Computed values

Calculations on D022 niobium trialuminide with r2SCAN with the coupling to phonons yield a Sommerfeld coefficient γ in r2SCAN of 1.70 mJ/(mol K²). Calculations on In2Cu (C2/c) with r²SCAN yield an electrons per atom (filled shells, Cu 3d) of 9.7, a band centre from the Fermi level (filled shells, Cu 3d) of -3.41 eV, an electrons per atom (filled shells, In 5s) of 1.2, a band centre from the Fermi level (filled shells, In 5s) of -5.04 eV, an electrons per atom (filled shells, In 5p) of 2.0 and a band centre from the Fermi level (filled shells, In 5p) of -3.72 eV. Calculations on perovskite barium zirconium sulfide with HSE yield an electronic permittivity of 7.56, a refractive index of 2.75, a birefringence of 0.020, a reflectance below the gap of 0.218 and an electronic polarisability of 20.4 Å³ per formula unit. With r²SCAN, we obtain for SrCaAs2O7 (P-1) a distance to the next valence band of 0.01 eV. Calculations on YbRbS2 (R-3m) with r2SCAN+rVV10 yield a mean Bader basin volume (Rb) of 26.9 Å³, a mean Bader basin volume (Yb) of 14.6 Å³ and a mean Bader basin volume (S) of 31.8 Å³. With PBEsol+DMFT, we obtain for Co3FeB2 (Fmm2) a largest lasting moment of a d shell in the paramagnet of 1.470 μB, a largest instantaneous moment of a d shell of 2.164 μB and a mass enhancement of the quasiparticles of 2.242. Calculations on NaNbSiO5 (Pnma) with r²SCAN yield a volume of 12.5 Å³ per atom. Calculations on Ca on Ge's site in zinc-blende GeSi (F-43m) with r2SCAN with HSE06 band edges (remark: further charges may be stable) yield an emission width at 300 K (electron capture at charge 0) of 0.23 eV.